First-principles data

columbite-type V2ZnO6; r2SCAN; ΔEf -2.32 eV/atom
BiSb3S3Te3 [#6], 2D form, 2 monolayers; HSE06+D3 (remark: doubtful); surface ionization potential 5.14 eV
WO8P2 [#62], free holes; HSE06 with spin–orbit coupling (remark: The holes are so heavy that they may hop rather than move in bands, which the calculation assumes); absolute Seebeck coefficient S(T = 300 K) at doping level N = 1e+18 cm⁻³ 697 μV K⁻¹; absolute Seebeck coefficient S(T = 300 K) at doping level N = 1e+19 cm⁻³ 499 μV K⁻¹; absolute Seebeck coefficient S(T = 300 K) at doping level N = 1e+20 cm⁻³ 302 μV K⁻¹; absolute Seebeck coefficient S(T = 300 K) at doping level N = 1e+21 cm⁻³ 119 μV K⁻¹
KCsSiSeS2 [#12], T/K = 300; r2SCAN+rVV10; 100 × F_cubic/F_harmonic at classical thermal displacements 20; % of heat-carrying phonon scattering from 4ph processes 22; coherences' conductivity κC as a percentage of total lattice thermal conductivity 17
RhBa2TeO6 [#166], free holes; HSE06 with spin–orbit coupling; absolute Seebeck coefficient S(T = 900 K) at doping level N = 1e+18 cm⁻³ 569 μV K⁻¹; absolute Seebeck coefficient S(T = 900 K) at doping level N = 1e+19 cm⁻³ 372 μV K⁻¹; absolute Seebeck coefficient S(T = 900 K) at doping level N = 1e+20 cm⁻³ 183 μV K⁻¹; absolute Seebeck coefficient S(T = 900 K) at doping level N = 1e+21 cm⁻³ 74 μV K⁻¹
OsGe2 [#12], free holes; r2SCAN with spin–orbit coupling (remark: The undoped crystal's own electrons and holes change the coefficient by 10 μV/K or more up to 10²⁰ per cm³ at 300 K, up to 10²⁰ at 600 K and up to 10²¹ at 900 K, and the second set's often at heavier doping and lower temperature too. Those values hang on the overlap, and on giving electrons and holes the same relaxation time. HSE06 gives these bands a gap of 0.22 eV); highest power factor normalised by the relaxation time at 300 K 15 ×10¹⁰ W/(m K² s); highest power factor normalised by the relaxation time at 600 K 33 ×10¹⁰ W/(m K² s); highest power factor normalised by the relaxation time at 900 K 46 ×10¹⁰ W/(m K² s)
WV [#227], (111) plane strained biaxially by +0.75%; r2SCAN+SOC; mean atomic volume 14.7 Å³ per atom
vulcanite CuTe [Pmmn]; PBEsol with spin–orbit coupling; superconducting gap Δ 0.097 meV; relative spread of the superconducting gap 240 %; London penetration length 47 nm; SC coherence length (ξ) 1100 nm; Sommerfeld constant γ including the electron-phonon factor (1 + λ) 2.5 mJ/(K² mol of formula units); Fermi-level density of states g(EF) summed over spin 0.35 per eV per atom
LaBaSb2Se6 [#14]; HSE06; computed smallest direct gap 1.60 eV; computed Eg^SOC 1.05 eV; computed minimum direct band gap with spin-orbit coupling 1.56 eV
chalcopyrite InLiTe2; PBEsol; lowest optical phonon frequency at Γ (imaginary shown as negative) 38.75 cm^-1; average electronic part of the relative permittivity 7.348; isotropically averaged refractive index n(λ → ∞) 2.711
In3Ti [#139]; linear response in r2SCAN; r2SCAN electron-phonon coupling constant λ including any spin-orbit correction 0.21
FeCsI3 [#15]; r2SCAN+U+rVV10; rms atomic displacement of cesium per Cartesian direction at 0 K 0.057 Å; rms atomic displacement of iron per Cartesian direction at 0 K 0.055 Å; rms atomic displacement of iodine per Cartesian direction at 0 K 0.048 Å
LiIn2AsTeSe [P-4m2]; r2SCAN+rVV10; theoretical density 5.00 g/cc; decomposition energy (negative if stable) 13 meV atom⁻¹; crystal binding energy relative to isolated atoms 3.23 eV/atom
MgCdS2 [I-42d]; r2SCAN; F_vib(50 K) 39 meV atom⁻¹; F_vib(100 K) 35 meV atom⁻¹; F_vib(200 K) 18 meV atom⁻¹; F_vib(298 K) -9 meV atom⁻¹; F_vib(600 K) -133 meV atom⁻¹; F_vib(1000 K) -357 meV atom⁻¹
NbCrAlO6 [#102]; r2SCAN+U; electric field gradient Vzz at Al 0.39 ×10²¹ V/m²; (Vxx − Vyy)/Vzz at the Al site 0.41; Al quadrupolar coupling constant CQ (absolute value) 1.37 MHz; max. NQR freq. (Al) 0.398 MHz; electric field gradient Vzz at Cr -8.53 ×10²¹ V/m²; (Vxx − Vyy)/Vzz at the Cr site 0.27
matlockite-type BaFCl, applied [001]–[110] shear of +1.2%; HSE12s; computed direct gap Eg,dir 6.952 eV; total energy per atom referenced to zero strain 0.215 meV atom⁻¹; shearing stress 0.246 GPa